DFT results

Crystal; Space group; Method; Result
Au2GeSe4Zn; I-42m; r2SCAN; unit-cell volume (16 atoms) 393.5 Å³
ZnTiN2; P3m1; r2SCAN; "unit-cell volume 42.52 Å³; number of atoms in the cell 4"
Ga2In6Se7Te; Cm; PET-OMat-S+D3(BJ) (machine-learned potential); "unit-cell volume 925.4 Å³; number of atoms in the cell 32; volume per atom 28.92 Å³"
Ge3Lu5; P6_3/mcm; MACE-MPA-0 (a learned potential that was trained on PBE), at its own relaxed structure and not DFT's; "unit-cell volume 375.8 Å³; number of formula units Z 2"
TmPdGe; Imm2; r2SCAN; unit-cell volume (36 atoms) 673.2 Å³
BiInS2; R3m; PET-OMat-S (machine-learned potential); unit-cell volume (hexagonal axes, Z = 3) 331.9 Å³
Cu3In4N5Sr8; Immm; r2SCAN; unit-cell volume (Z = 2) 896.4 Å³
Ga2S2Te; Cc; r2SCAN; unit-cell volume (20 atoms) 500.6 Å³
As4Cl2Cu4La5O4; I4/mmm; r2SCAN; "unit-cell volume 707.6 Å³; number of atoms in the cell 38; volume per atom 18.62 Å³"
Cu3MgZn2; P6_3/mmc; r²SCAN+D4; unit-cell volume (12 atoms) 160.9 Å³
F9NpPa; P422; r2SCAN; "unit-cell volume 133.8 Å³; number of atoms in the cell 11"
Hf3S2TaTe6; P2/m; LDA; unit-cell volume (Z = 1) 309.5 Å³
Ga5InRh4Ru2; I4/mmm; PBEsol; "unit-cell volume 332.6 Å³; number of formula units Z 2; volume per atom 13.86 Å³"
Ti4AgC2Sb; P-6m2; PET-OMat-S (machine-learned potential); unit-cell volume (8 atoms) 117.8 Å³
NbO4Y; P2/c; r2SCAN; "unit-cell volume 146.6 Å³; number of atoms in the cell 12"
Ga3PSb2; C222_1; MACE-MPA-0 (machine-learned potential); "unit-cell volume 631.4 Å³; number of atoms in the cell 24"
Cu3O3SSr; Pm; r²SCAN+D3(BJ)-ATM; "unit-cell volume 123.3 Å³; number of formula units Z 1; volume per atom 15.41 Å³"
Rb2YScS4; P-3m1; PBEsol; "unit-cell volume 199.4 Å³; number of formula units Z 1"
Cl16Dy3Na7; P-1; r2SCAN; "unit-cell volume 699.4 Å³; number of formula units Z 1"
FeSc; Pm-3m; r2SCAN; "unit-cell volume 34.04 Å³; number of atoms in the cell 2"
Ca2CuP2Pd; P-6m2; vdW-DF-cx; unit-cell volume (Z = 1) 113.5 Å³
Cu3Sn; P6_3/mmc; PBE+rVV10L; "unit-cell volume 115.2 Å³; number of atoms in the cell 8"
AsIn2P; P2_1/m; GAM; "unit-cell volume 234.5 Å³; number of formula units Z 2"
HgTm; Pm-3m; PBE; "unit-cell volume 52.72 Å³; number of atoms in the cell 2; volume per atom 26.36 Å³"
β-tridymite SiO2; P63/mmc; Vashishta (force field); "unit-cell volume 205.7 Å³; number of atoms in the cell 12"
AuCu6Ge; P-6m2; LDA; "unit-cell volume 97.66 Å³; number of atoms in the cell 8"
N2TaZr; P-6m2; WC; unit-cell volume (4 atoms) 52.20 Å³
Bi2In4Sr; C2/m; WC; "unit-cell volume (14 atoms) 404.9 Å³; volume per atom 28.92 Å³"
AgCFO3Sr; P-6m2; PBEsol; "unit-cell volume 103.6 Å³; number of formula units Z 1"
Cu8SF6; R-3; r2SCAN; unit-cell volume (hexagonal axes, 45 atoms) 545.0 Å³
SScTe; Cmcm; r²SCAN+rVV10; unit-cell volume (12 atoms) 299.2 Å³
IrMn2Rh3Ta2; Fmmm; PET-OMat-S (machine-learned potential); unit-cell volume (Z = 4) 468.2 Å³